First-principles data

Crystal, Space group, Case, Functional, Remark, Result
amorphous In89Si11 oxide, -, -, r2SCAN+rVV10, a learned potential made the glass; this method failed its lab check; its conductivities tend to be low, AF thermal conductivity at room temperature 0.720 W/mK; thermal diffusivity (300 K) 0.298 mm²/s
wurtzite ZnO, P63mc, Li on Zn's site next to N on O's site, hybrid DFT (HSE06), a level of Li_Zn(0) may be missing; Li_Zn probably holds its hole too weakly here, "Eb (neutral pair from neutral constituents, isolated defects minus complex) 1.07 eV"
Fe6PdPt5, Immm, -, DFT (r2SCAN), -, density of states at the Fermi level with spin-orbit coupling 0.63 per eV per atom
ScAl5N6, #115, +1.6% (110) biaxial strain, DD-RSH-CAM, -, calculated lowest direct band-gap energy E_dir 4.641 eV
inverse Heusler Mn2NiGa, #216, -, DFT (r2SCAN), "metallic, and in good metals electrons carry most of the heat", B/G ratio 3.43; longitudinal speed of sound 4.69 km/s; shear-wave speed cs 2.15 km/s; average sound speed v_avg 2.42 km/s; Debye characteristic temperature 307 K; κ_min 0.91 W/mK
V4Cr3Al, P4/mmm, -, DFT (r2SCAN), -, V-site Vzz 1.50 ×10²¹ V/m²; asymmetry parameter of the electric field gradient at V 0.98; magnitude of the V quadrupole coupling constant 1.88 MHz; position of the highest-frequency peak in the vanadium NQR spectrum 0.362 MHz; Al-site Vzz 0.11 ×10²¹ V/m²; asymmetry parameter of the electric field gradient at Al 0.00
chromium disilicide (CrSi2), #70, at T = 600 K, DFT (r2SCAN), -, ω at 50% κph accumulation 192 1/cm; ω at 90% κph accumulation 350 1/cm
Ba3Pd7Pt2, #166, -, DFT (r2SCAN), -, V/N 20.5 Å3/atom
"Fe–Co–B metallic glass (54 at.% Fe, 24 at.% Co and 22 at.% B)", -, -, DFT (r2SCAN), a learned potential made the glass, material density 7.595 g/cm³; mean number of nearest neighbours 12.18; bond length averaged over all bonds 2.445 angstrom; energy of formation from the elements -0.010 eV atom⁻¹
Ca2VO4Cl, #57, -, DFT (r2SCAN), -, V 3d orbital occupancy per atom 3.0; band center ε_3d − E_VBM of occupied V states -3.17 eV; O 2p orbital occupancy per atom 5.0; band center ε_2p − E_VBM of occupied O states -2.06 eV; Cl 3p orbital occupancy per atom 5.8; band center ε_3p − E_VBM of occupied Cl states -1.20 eV
TaMoCo5Ni, #123, -, DFT (LDA), doubtful, V/N 11.1 Å3/atom
AuSbS2, #11, -, r2SCAN+rVV10, -, enthalpy of formation -0.14 eV atom⁻¹
Er5S7, #12, -, DFT (r2SCAN), -, N(EF) 0.11 per eV per atom
Y2FeIr3, R-3m, -, r2SCAN with spin–orbit coupling, -, Fe orbital magnetic moment (spin quantization axis along [0.50 1 −0.20]) 0.106 μB; Ir orbital magnetic moment (spin quantization axis along [0.50 1 −0.20]) 0.018 μB; orbital magnetic moment of iron with spins along the a axis 0.103 μB; orbital magnetic moment of iridium with spins along the a axis 0.029 μB
U2MnC3, Immm, -, DFT (r2SCAN), -, Mn-site Vzz -8.97 ×10²¹ V/m²; asymmetry parameter of the electric field gradient at Mn 0.78; magnitude of the Mn quadrupole coupling constant 71.6 MHz; position of the highest-frequency peak in the manganese NQR spectrum 19.6 MHz
Na2In3Ge, Cm, -, DFT (r2SCAN), -, average interband dielectric loss factor ε″ over the 800–2500 nm band 17